| Compound | Space group | Functional | Result |
|---|---|---|---|
| D023 zirconium trialuminide | I4/mmm | DFT-PBEsol | unit cell volume 273.1 Å³; number of formula units Z 4 |
| W3MoFe8 intermetallic | P3m1 | DFT-r2SCAN | unit cell volume (12 atoms) 155.2 Å³ |
| In2Ga2Al3P7 | R3m | DFT-PBEsol | unit cell volume (hexagonal axes, Z = 3) 911.8 Å³ |
| Ag2ZnSiS2Te2 | C2 | TM | unit cell volume (Z = 2) 381.5 Å³ |
| Bi3AsSe3 | R3m | DFT (LDA) | unit cell volume (hexagonal axes) 615.0 Å³; number of atoms in the cell 21 |
| Dy2SeS2 | Pnma | DFT-PBE | unit cell volume 547.0 Å³; number of atoms in the cell 20 |
| Mg3CdZn2O6 (magnesium cadmium zinc oxide) | P3m1 | DFT-PBE | unit cell volume (Z = 1) 156.0 Å³ |
| Ti6Ga2C (titanium gallium carbide) | P4/mmm | DFT-HSE06 | unit cell volume 135.1 Å³; number of formula units Z 1 |